Computed values

Crystal	Space group	Method	Remark	E_f [eV per atom]
RhTeBr	No. 216	DFT-PBE	-	-0.44
shandite Rh3Sn2S2	-	SevenNet-l3i5 (machine-learned potential)	-	-0.50
ScSbSeTe2	No. 160	SevenNet-l3i5 (machine-learned potential)	doubtful: it includes the strain energy of another functional's geometry	-0.75
copper tantalum selenide	No. 215	vdW-DF-cx	-	-0.45
LiAgSe	No. 129	DFT (r2SCAN)	-	-0.76
MgHgCd	I4mm	DFT-PBEsol	-	-0.16
Ho4MnS7	No. 8	DFT (r2SCAN)	-	-2.16
YPt2Al2	No. 129	DFT (r2SCAN)	-	-1.21
SrLaPt2Sb2	No. 164	DFT (r2SCAN)	-	-1.22
Ruddlesden-Popper Ba2ZrO4	I4/mmm	HSE06+D3	-	-3.33
LiTi2Os3Si3	No. 38	DFT-PBEsol	-	-0.64
CSi3	No. 160	DFT-PBEsol	-	0.27